Simulation summary

Compound	Symmetry	Functional	Result
monoclinic V3Ni6Al	P21/m	r2SCAN meta-GGA	average atomic basin volume of vanadium from Bader analysis 9.9 Å³; average atomic basin volume of nickel from Bader analysis 13.1 Å³; average atomic basin volume of aluminum from Bader analysis 5.7 Å³
orthorhombic Ca3Y3Si4	Amm2	r2SCAN meta-GGA	average atomic basin volume of calcium from Bader analysis 15.2 Å³; average atomic basin volume of yttrium from Bader analysis 20.5 Å³; average atomic basin volume of silicon from Bader analysis 33.2 Å³
rhombohedral Sr7Hf(BO3)6	R-3	r2SCAN meta-GGA	average atomic basin volume of strontium from Bader analysis 16.9 Å³; average atomic basin volume of hafnium from Bader analysis 9.8 Å³; average atomic basin volume of boron from Bader analysis 1.6 Å³; average atomic basin volume of oxygen from Bader analysis 15.9 Å³
Hf2ZrCo	Cmcm	r2SCAN meta-GGA	average atomic basin volume of hafnium from Bader analysis 19.6 Å³; average atomic basin volume of zirconium from Bader analysis 18.2 Å³; average atomic basin volume of cobalt from Bader analysis 20.5 Å³
tetragonal HfPd6Au2	P42/mnm	r2SCAN meta-GGA	average atomic basin volume of hafnium from Bader analysis 12.0 Å³; average atomic basin volume of palladium from Bader analysis 15.9 Å³; average atomic basin volume of gold from Bader analysis 17.9 Å³
cubic NaPb2IO6	Fm-3m	r2SCAN meta-GGA	average atomic basin volume of sodium from Bader analysis 6.8 Å³; average atomic basin volume of lead from Bader analysis 20.9 Å³; average atomic basin volume of iodine from Bader analysis 8.0 Å³; average atomic basin volume of oxygen from Bader analysis 13.3 Å³
monoclinic C8H12FeKN8	C2/c	r2SCAN+rVV10	average atomic basin volume of potassium from Bader analysis 21.1 Å³; average atomic basin volume of iron from Bader analysis 7.8 Å³; average atomic basin volume of carbon from Bader analysis 10.5 Å³; average atomic basin volume of nitrogen from Bader analysis 19.6 Å³; average atomic basin volume of hydrogen from Bader analysis 4.6 Å³
Bi8Se3	R-3m	r2SCAN+rVV10	average atomic basin volume of bismuth from Bader analysis 32.7 Å³; average atomic basin volume of selenium from Bader analysis 31.3 Å³
rhombohedral Bi3Te4	R-3m	r2SCAN+rVV10	average atomic basin volume of bismuth from Bader analysis 28.9 Å³; average atomic basin volume of tellurium from Bader analysis 38.6 Å³
orthorhombic La4AgGeN	Cmcm	r2SCAN meta-GGA	average atomic basin volume of lanthanum from Bader analysis 25.4 Å³; average atomic basin volume of silver from Bader analysis 38.9 Å³; average atomic basin volume of germanium from Bader analysis 39.8 Å³; average atomic basin volume of nitrogen from Bader analysis 15.1 Å³
monoclinic Rb3GdI6	C2	r2SCAN+rVV10	average atomic basin volume of rubidium from Bader analysis 30.3 Å³; average atomic basin volume of gadolinium from Bader analysis 18.5 Å³; average atomic basin volume of iodine from Bader analysis 57.7 Å³
tetragonal BaPd2Bi2	I4/mmm	r2SCAN+rVV10	average atomic basin volume of barium from Bader analysis 28.1 Å³; average atomic basin volume of palladium from Bader analysis 23.2 Å³; average atomic basin volume of bismuth from Bader analysis 29.6 Å³
monoclinic Hf2TiS6	C2/m	r2SCAN+rVV10	average atomic basin volume of hafnium from Bader analysis 11.9 Å³; average atomic basin volume of titanium from Bader analysis 8.9 Å³; average atomic basin volume of sulfur from Bader analysis 26.7 Å³
Ca3Ag3Au2	P-62m	r2SCAN meta-GGA	average atomic basin volume of calcium from Bader analysis 14.1 Å³; average atomic basin volume of silver from Bader analysis 27.7 Å³; average atomic basin volume of gold from Bader analysis 30.8 Å³
triclinic C19H18N2	P-1	r2SCAN+rVV10	average atomic basin volume of carbon from Bader analysis 10.2 Å³; average atomic basin volume of hydrogen from Bader analysis 6.9 Å³; average atomic basin volume of nitrogen from Bader analysis 16.5 Å³
monoclinic SrAt3	P21/m	r2SCAN+rVV10	average atomic basin volume of strontium from Bader analysis 20.8 Å³; average atomic basin volume of astatine from Bader analysis 50.6 Å³
rhombohedral Ba2Co9O14	R-3	r2SCAN+U	average atomic basin volume of barium from Bader analysis 22.5 Å³; average atomic basin volume of cobalt from Bader analysis 8.0 Å³; average atomic basin volume of oxygen from Bader analysis 11.0 Å³
orthorhombic Zr4RhC2	Cmcm	r2SCAN meta-GGA	average atomic basin volume of zirconium from Bader analysis 14.1 Å³; average atomic basin volume of rhodium from Bader analysis 26.4 Å³; average atomic basin volume of carbon from Bader analysis 15.3 Å³
triclinic C15H14F2N2Si	P-1	r2SCAN+rVV10	average atomic basin volume of nitrogen from Bader analysis 12.5 Å³; average atomic basin volume of hydrogen from Bader analysis 6.3 Å³; average atomic basin volume of silicon from Bader analysis 3.6 Å³; average atomic basin volume of carbon from Bader analysis 11.3 Å³; average atomic basin volume of fluorine from Bader analysis 16.2 Å³
Pt2CuZn8	Immm	r2SCAN meta-GGA	average atomic basin volume of platinum from Bader analysis 20.8 Å³; average atomic basin volume of copper from Bader analysis 13.2 Å³; average atomic basin volume of zinc from Bader analysis 12.9 Å³
La3Ru2Sn2	Immm	r2SCAN meta-GGA	average atomic basin volume of lanthanum from Bader analysis 25.1 Å³; average atomic basin volume of ruthenium from Bader analysis 24.9 Å³; average atomic basin volume of tin from Bader analysis 34.8 Å³
orthorhombic BaYAuTeSe2	Cmcm	r2SCAN+rVV10	average atomic basin volume of barium from Bader analysis 27.4 Å³; average atomic basin volume of yttrium from Bader analysis 15.5 Å³; average atomic basin volume of gold from Bader analysis 24.2 Å³; average atomic basin volume of tellurium from Bader analysis 36.6 Å³; average atomic basin volume of selenium from Bader analysis 34.7 Å³
orthorhombic Na5CuO2(OH)2	Pnma	r2SCAN meta-GGA	average atomic basin volume of sodium from Bader analysis 9.0 Å³; average atomic basin volume of copper from Bader analysis 23.8 Å³; average atomic basin volume of oxygen from Bader analysis 19.8 Å³; average atomic basin volume of hydrogen from Bader analysis 4.0 Å³
KHoMo2O8	Pbcn	r2SCAN meta-GGA	average atomic basin volume of potassium from Bader analysis 20.6 Å³; average atomic basin volume of holmium from Bader analysis 12.5 Å³; average atomic basin volume of molybdenum from Bader analysis 9.9 Å³; average atomic basin volume of oxygen from Bader analysis 15.7 Å³